Calculated properties

Q: What does MACE-MPA-0 (machine-learned potential) give for BaAuO2 (C2/m)?
A: The unit cell volume (16 atoms) is 300.0 Å³.